Calculations on MgCd4Te5 (I-4m2) with WC yield a formation energy from the elements of -0.41 eV per atom. With r2SCAN, we obtain for AgPtMg2 (No. 123) a formation energy from the elements of -0.57 eV per atom. Calculations on CrVP (No. 162) with mBEEF (remark: doubtful: it includes the strain energy of another functional's geometry) yield a formation energy from the elements of -0.08 eV per atom. Calculations on AlCd2CuTe4 (No. 121) with HSE06 yield a formation energy from the elements of -0.54 eV per atom.